First-principles data

With BLYP, we obtain for rock-salt ThN (Fm-3m) a cell volume (Z = 4) of 144.1 Å³.